DFT results

RhZnSr₃O₆ [No. 167] | r2SCAN | Pugh's ductility index (B/G): 2.23 | longitudinal elastic wave velocity (v_l): 5.66 km s⁻¹ | transverse acoustic velocity: 3.00 km s⁻¹ | v_m: 3.35 km s⁻¹ | Debye temperature: 419 K | minimum lattice contribution to the thermal conductivity: 1.1 W/(m K)
TiMnSb [P4/nmm] | r2SCAN (remark: metallic, and in good metals electrons carry most of the heat) | Pugh's ductility index (B/G): 2.04 | longitudinal elastic wave velocity (v_l): 4.62 km s⁻¹ | transverse acoustic velocity: 2.51 km s⁻¹ | v_m: 2.80 km s⁻¹ | Debye temperature: 316 K | minimum lattice contribution to the thermal conductivity: 0.77 W/(m K)
ZrNb2Sb [Cmcm] | r2SCAN (remark: metallic, and in good metals electrons carry most of the heat) | Pugh's ductility index (B/G): 2.73 | longitudinal elastic wave velocity (v_l): 5.17 km s⁻¹ | transverse acoustic velocity: 2.56 km s⁻¹ | v_m: 2.88 km s⁻¹ | Debye temperature: 314 K | minimum lattice contribution to the thermal conductivity: 0.77 W/(m K)
LiTiPdGa [F-43m] | r2SCAN | Pugh's ductility index (B/G): 1.90 | longitudinal elastic wave velocity (v_l): 5.67 km s⁻¹ | transverse acoustic velocity: 3.15 km s⁻¹ | v_m: 3.51 km s⁻¹ | Debye temperature: 432 K | minimum lattice contribution to the thermal conductivity: 1.1 W/(m K)
Mg2FeO4 [Cmmm] | r2SCAN+U | Pugh's ductility index (B/G): 1.45 | longitudinal elastic wave velocity (v_l): 8.14 km s⁻¹ | transverse acoustic velocity: 4.88 km s⁻¹ | v_m: 5.40 km s⁻¹ | Debye temperature: 742 K | minimum lattice contribution to the thermal conductivity: 2.1 W/(m K)
ZnAgCu₂Sc₄ [No. 166] | r2SCAN (remark: metallic, and in good metals electrons carry most of the heat) | Pugh's ductility index (B/G): 2.19 | longitudinal elastic wave velocity (v_l): 5.13 km s⁻¹ | transverse acoustic velocity: 2.73 km s⁻¹ | v_m: 3.05 km s⁻¹ | Debye temperature: 346 K | minimum lattice contribution to the thermal conductivity: 0.85 W/(m K)
C12H16Cl4N2Pd [C2/m] | r2SCAN+rVV10 | Pugh's ductility index (B/G): 3.19 | longitudinal elastic wave velocity (v_l): 3.31 km s⁻¹ | transverse acoustic velocity: 1.56 km s⁻¹ | v_m: 1.75 km s⁻¹ | Debye temperature: 233 K | minimum lattice contribution to the thermal conductivity: 0.71 W/(m K)
La₈SiAs₅ [No. 82] | r2SCAN+rVV10 (remark: metallic, and in good metals electrons carry most of the heat) | Pugh's ductility index (B/G): 2.01 | longitudinal elastic wave velocity (v_l): 4.12 km s⁻¹ | transverse acoustic velocity: 2.25 km s⁻¹ | v_m: 2.51 km s⁻¹ | Debye temperature: 247 K | minimum lattice contribution to the thermal conductivity: 0.52 W/(m K)
Sr₅BaTe₆ [No. 12] | r2SCAN+rVV10 | Pugh's ductility index (B/G): 1.61 | longitudinal elastic wave velocity (v_l): 3.66 km s⁻¹ | transverse acoustic velocity: 2.14 km s⁻¹ | v_m: 2.37 km s⁻¹ | Debye temperature: 210 K | minimum lattice contribution to the thermal conductivity: 0.39 W/(m K)
Zn₂IrLa₂ [No. 12] | r2SCAN (remark: metallic, and in good metals electrons carry most of the heat) | Pugh's ductility index (B/G): 2.89 | longitudinal elastic wave velocity (v_l): 3.28 km s⁻¹ | transverse acoustic velocity: 1.60 km s⁻¹ | v_m: 1.79 km s⁻¹ | Debye temperature: 184 K | minimum lattice contribution to the thermal conductivity: 0.43 W/(m K)
Cr₅P₄O₁₆ [No. 2] | r2SCAN+U | Pugh's ductility index (B/G): 1.88 | longitudinal elastic wave velocity (v_l): 6.58 km s⁻¹ | transverse acoustic velocity: 3.67 km s⁻¹ | v_m: 4.09 km s⁻¹ | Debye temperature: 532 K | minimum lattice contribution to the thermal conductivity: 1.5 W/(m K)
BaAg2Ta2O7 [I4/mmm] | r2SCAN | Pugh's ductility index (B/G): 2.58 | longitudinal elastic wave velocity (v_l): 5.48 km s⁻¹ | transverse acoustic velocity: 2.77 km s⁻¹ | v_m: 3.11 km s⁻¹ | Debye temperature: 382 K | minimum lattice contribution to the thermal conductivity: 1.0 W/(m K)
Al₂Ag₅ [No. 15] | r2SCAN (remark: metallic, and in good metals electrons carry most of the heat) | Pugh's ductility index (B/G): 3.33 | longitudinal elastic wave velocity (v_l): 4.22 km s⁻¹ | transverse acoustic velocity: 1.96 km s⁻¹ | v_m: 2.20 km s⁻¹ | Debye temperature: 257 K | minimum lattice contribution to the thermal conductivity: 0.70 W/(m K)
Sc3Au4Al7 [C2/m] | r2SCAN (remark: metallic, and in good metals electrons carry most of the heat) | Pugh's ductility index (B/G): 2.10 | longitudinal elastic wave velocity (v_l): 5.01 km s⁻¹ | transverse acoustic velocity: 2.71 km s⁻¹ | v_m: 3.02 km s⁻¹ | Debye temperature: 345 K | minimum lattice contribution to the thermal conductivity: 0.85 W/(m K)
Sr2Pd2Zn [Immm] | r2SCAN (remark: metallic, and in good metals electrons carry most of the heat) | Pugh's ductility index (B/G): 2.23 | longitudinal elastic wave velocity (v_l): 3.73 km s⁻¹ | transverse acoustic velocity: 1.98 km s⁻¹ | v_m: 2.21 km s⁻¹ | Debye temperature: 228 K | minimum lattice contribution to the thermal conductivity: 0.51 W/(m K)
W₂InKO₈ [No. 164] | r2SCAN | Pugh's ductility index (B/G): 2.01 | longitudinal elastic wave velocity (v_l): 3.48 km s⁻¹ | transverse acoustic velocity: 1.90 km s⁻¹ | v_m: 2.12 km s⁻¹ | Debye temperature: 242 K | minimum lattice contribution to the thermal conductivity: 0.59 W/(m K)
Sr2SbCl [I41/amd] | r2SCAN+rVV10 | Pugh's ductility index (B/G): 1.55 | longitudinal elastic wave velocity (v_l): 3.73 km s⁻¹ | transverse acoustic velocity: 2.20 km s⁻¹ | v_m: 2.44 km s⁻¹ | Debye temperature: 224 K | minimum lattice contribution to the thermal conductivity: 0.43 W/(m K)
Ca₂SrGeN [No. 123] | r2SCAN (remark: metallic, and in good metals electrons carry most of the heat) | Pugh's ductility index (B/G): 1.42 | longitudinal elastic wave velocity (v_l): 5.46 km s⁻¹ | transverse acoustic velocity: 3.29 km s⁻¹ | v_m: 3.64 km s⁻¹ | Debye temperature: 376 K | minimum lattice contribution to the thermal conductivity: 0.81 W/(m K)
Mn₂MoTa₃ [No. 123] | r2SCAN (remark: metallic, and in good metals electrons carry most of the heat) | Pugh's ductility index (B/G): 2.49 | longitudinal elastic wave velocity (v_l): 5.20 km s⁻¹ | transverse acoustic velocity: 2.66 km s⁻¹ | v_m: 2.98 km s⁻¹ | Debye temperature: 360 K | minimum lattice contribution to the thermal conductivity: 0.96 W/(m K)
Pd₂Rh₃Ta₃ [No. 47] | r2SCAN (remark: metallic, and in good metals electrons carry most of the heat) | Pugh's ductility index (B/G): 2.42 | longitudinal elastic wave velocity (v_l): 5.17 km s⁻¹ | transverse acoustic velocity: 2.67 km s⁻¹ | v_m: 2.99 km s⁻¹ | Debye temperature: 358 K | minimum lattice contribution to the thermal conductivity: 0.95 W/(m K)
Al₂Mg₇Ca₃ [No. 166] | r2SCAN (remark: metallic, and in good metals electrons carry most of the heat) | Pugh's ductility index (B/G): 1.87 | longitudinal elastic wave velocity (v_l): 5.77 km s⁻¹ | transverse acoustic velocity: 3.23 km s⁻¹ | v_m: 3.59 km s⁻¹ | Debye temperature: 362 K | minimum lattice contribution to the thermal conductivity: 0.78 W/(m K)
Ni₉LaSi₂ [No. 141] | r2SCAN (remark: metallic, and in good metals electrons carry most of the heat) | Pugh's ductility index (B/G): 2.22 | longitudinal elastic wave velocity (v_l): 5.94 km s⁻¹ | transverse acoustic velocity: 3.15 km s⁻¹ | v_m: 3.52 km s⁻¹ | Debye temperature: 454 K | minimum lattice contribution to the thermal conductivity: 1.3 W/(m K)
Sr3AgAu3 [C2/m] | r2SCAN (remark: metallic, and in good metals electrons carry most of the heat) | Pugh's ductility index (B/G): 2.54 | longitudinal elastic wave velocity (v_l): 2.93 km s⁻¹ | transverse acoustic velocity: 1.49 km s⁻¹ | v_m: 1.67 km s⁻¹ | Debye temperature: 164 K | minimum lattice contribution to the thermal conductivity: 0.36 W/(m K)
LiBi3O4Br2 [Amm2] | r2SCAN | Pugh's ductility index (B/G): 1.91 | longitudinal elastic wave velocity (v_l): 3.30 km s⁻¹ | transverse acoustic velocity: 1.84 km s⁻¹ | v_m: 2.04 km s⁻¹ | Debye temperature: 227 K | minimum lattice contribution to the thermal conductivity: 0.54 W/(m K)
RbZn₂HP₂O₈ [No. 2] | r2SCAN | Pugh's ductility index (B/G): 2.64 | longitudinal elastic wave velocity (v_l): 4.45 km s⁻¹ | transverse acoustic velocity: 2.23 km s⁻¹ | v_m: 2.50 km s⁻¹ | Debye temperature: 303 K | minimum lattice contribution to the thermal conductivity: 0.82 W/(m K)
Ga₂AuBa₂ [No. 15] | r2SCAN (remark: metallic, and in good metals electrons carry most of the heat) | Pugh's ductility index (B/G): 2.25 | longitudinal elastic wave velocity (v_l): 3.02 km s⁻¹ | transverse acoustic velocity: 1.60 km s⁻¹ | v_m: 1.79 km s⁻¹ | Debye temperature: 173 K | minimum lattice contribution to the thermal conductivity: 0.37 W/(m K)
PtTa₃N [No. 63] | r2SCAN (remark: metallic, and in good metals electrons carry most of the heat) | Pugh's ductility index (B/G): 4.47 | longitudinal elastic wave velocity (v_l): 4.61 km s⁻¹ | transverse acoustic velocity: 1.91 km s⁻¹ | v_m: 2.17 km s⁻¹ | Debye temperature: 263 K | minimum lattice contribution to the thermal conductivity: 0.78 W/(m K)
RhVGe [No. 62] | r2SCAN (remark: metallic, and in good metals electrons carry most of the heat) | Pugh's ductility index (B/G): 2.14 | longitudinal elastic wave velocity (v_l): 5.63 km s⁻¹ | transverse acoustic velocity: 3.02 km s⁻¹ | v_m: 3.38 km s⁻¹ | Debye temperature: 411 K | minimum lattice contribution to the thermal conductivity: 1.1 W/(m K)
InPtRh₂B [No. 123] | r2SCAN (remark: metallic, and in good metals electrons carry most of the heat) | Pugh's ductility index (B/G): 2.80 | longitudinal elastic wave velocity (v_l): 5.04 km s⁻¹ | transverse acoustic velocity: 2.48 km s⁻¹ | v_m: 2.78 km s⁻¹ | Debye temperature: 342 K | minimum lattice contribution to the thermal conductivity: 0.95 W/(m K)
SmNaP₄O₁₂ [No. 14] | r2SCAN | Pugh's ductility index (B/G): 1.45 | longitudinal elastic wave velocity (v_l): 5.38 km s⁻¹ | transverse acoustic velocity: 3.22 km s⁻¹ | v_m: 3.57 km s⁻¹ | Debye temperature: 453 K | minimum lattice contribution to the thermal conductivity: 1.2 W/(m K)
AuPt₂Y₃ [No. 123] | r2SCAN (remark: metallic, and in good metals electrons carry most of the heat) | Pugh's ductility index (B/G): 2.96 | longitudinal elastic wave velocity (v_l): 3.85 km s⁻¹ | transverse acoustic velocity: 1.86 km s⁻¹ | v_m: 2.09 km s⁻¹ | Debye temperature: 222 K | minimum lattice contribution to the thermal conductivity: 0.54 W/(m K)
RhRuZr₂ [No. 123] | r2SCAN (remark: metallic, and in good metals electrons carry most of the heat) | Pugh's ductility index (B/G): 3.76 | longitudinal elastic wave velocity (v_l): 5.18 km s⁻¹ | transverse acoustic velocity: 2.30 km s⁻¹ | v_m: 2.59 km s⁻¹ | Debye temperature: 298 K | minimum lattice contribution to the thermal conductivity: 0.81 W/(m K)